According to r2SCAN, PtNi$_{3}$ (space group I4/mmm) has a ρ$_{calc}$ of 13 g/cm3.
According to r2SCAN, La2Pd2GeP (space group P-6m2) has a ρλ along the worst axis of 66.9 ×10⁻¹⁶ Ω m².
At the r2SCAN level, LaAsO3 (space group P21/c) (at 600 K) shows a lattice thermal conductivity κ$_{L}$ of an individual 100 nm crystallite along the a axis of 1.2 W m-1 K-1, a lattice thermal conductivity κ$_{L}$ of an individual 100 nm crystallite along the b axis of 1.9 W m-1 K-1 and a phonon thermal conductivity in the c direction inside one 100 nm grain of 1.9 W m-1 K-1.
At the r²SCAN+rVV10 level, La$_{8}$P$_{3}$SeS$_{4}$ (space group R-3m) shows a reflectance at a wavelength of 450 nm of 25 %, a reflectance at a wavelength of 550 nm of 15 %, a reflectance at a wavelength of 633 nm of 6 % and a reflectance at a wavelength of 650 nm of 5 %.
At the r2SCAN level, InPtMg$_{2}$ (space group P6$_{3}$/mmc) shows a magnitude of the In quadrupole coupling constant of 502 MHz and a highest In NQR frequency of 83.6 MHz.
At the r²SCAN+rVV10 shifted to the HSE06 gap level, C$_{8}$H$_{12}$Ag$_{2}$FeN$_{4}$O$_{2}$S$_{2}$ (space group P2$_{1}$/c) shows a direct-transition absorption onset at α = 1 × 10⁴ cm⁻¹ of 3.27 eV, a computed absorption onset relative to the band gap of 0.11 eV, a direct-transition absorption onset at α = 10 × 10⁴ cm⁻¹ of 3.56 eV, a direct absorption coefficient at 589 nm of 0.00 per μm and an ideal solar cell efficiency η (thickness L = 0.5 μm, direct absorption) of 2.4 %.
According to r2SCAN, Mn$_{3}$LiGe$_{2}$Te$_{6}$ (space group R-3m) has a compression modulus of 45 GPa.
At the r2SCAN level, orthorhombic CoSe$_{2}$ (space group Pnnm) shows a magnetization M of 0.33 μ_B/atom.
According to r²SCAN+U, Ni$_{6}$OF$_{11}$ (space group Pm) has a principal EFG component V$_{zz}$ at the O site of 17.2 ×10²¹ V/m², an asymmetry parameter of the electric field gradient at O of 0.11, a magnitude of the O quadrupole coupling constant of 10.6 MHz and a highest O NQR frequency of 3.18 MHz.
According to r²SCAN+rVV10 with HSE06 band edges, a Rh(001) coating on ZrO$_{2}$(101) (tetragonal zirconia structure) has an electron injection barrier of 2.21 eV.
At the HSE06 + spin-orbit coupling level, holes in BaWN3 (space group C2/m) shows a (PF/τ)_max (300 K) of 25 ×10¹⁰ W/(m K² s), a (PF/τ)_max (600 K) of 39 ×10¹⁰ W/(m K² s) and a (PF/τ)_max (900 K) of 41 ×10¹⁰ W/(m K² s).
At the r²SCAN+D3(BJ) level, AlZn$_{3}$Ag$_{2}$ (space group R-3m) shows a volume per atom of 15.1 Å3/atom.
At the r²SCAN+U level, Fe$_{4}$NiCuO$_{8}$ (space group C2/m) shows a per-axis rms displacement of Cu atoms from equilibrium at 0 K of 0.039 Å, a per-axis rms displacement of Ni atoms from equilibrium at 0 K of 0.038 Å, a per-axis rms displacement of Fe atoms from equilibrium at 0 K of 0.039 Å and a per-axis rms displacement of O atoms from equilibrium at 0 K of 0.053 Å.
At the r²SCAN+D3(BJ)-ATM level, Au$_{2}$TaTi$_{5}$ (space group P-4m2) shows a formation enthalpy of -0.36 eV/atom.
At the HSE06 + spin-orbit coupling level, n-type carriers in NaSb (space group P2$_{1}$/c) shows an absolute Seebeck coefficient S(T = 900 K) at doping level N = 1e+18 cm⁻³ of -456 μV K⁻¹, an absolute Seebeck coefficient S(T = 900 K) at doping level N = 1e+19 cm⁻³ of -414 μV K⁻¹, an absolute Seebeck coefficient S(T = 900 K) at doping level N = 1e+20 cm⁻³ of -235 μV K⁻¹ and an absolute Seebeck coefficient S(T = 900 K) at doping level N = 1e+21 cm⁻³ of -104 μV K⁻¹.
According to r2SCAN, the (110) surface of CaNiGe2 (space group Cmcm) (no spin) has a work function φ of 3.19 eV.